DFT results

Pt1 Rh4 Si2 [R-3m] by vdW-DF3-opt1 → electronic DOS in a window of about ±0.2 eV centered on the Fermi energy 0.619 states/eV per atom
ThCr2Si2-type TbIr2Si2, (101)-oriented surface, half a plane of Tb termination above Ir by r²SCAN → specific surface energy 2.23 J m-2
ordered BeGeAs0.5P1.5 [C2], vanadium replacing Ge, at the allowed chemical potentials that minimize its formation energy by r²SCAN with HSE06 band edges → formation energy (charge +1, Fermi level at VBM) 1.64 eV, formation energy (charge 0, Fermi level at VBM) 1.64 eV, formation energy (charge -1, Fermi level at VBM) 2.27 eV, formation energy (charge -2, Fermi level at VBM) 4.39 eV
La3Pd4P4 [Immm] by r²SCAN (remark: metallic, and in good metals electrons carry most of the heat) → Pugh's ratio B/G 2.01, longitudinal sound velocity 5.09 km s⁻¹, transverse elastic wave velocity vt 2.79 km s⁻¹, mean sound velocity vm 3.11 km s⁻¹, θ_Debye 343 K, minimum lattice contribution to the thermal conductivity 0.82 W/(m K)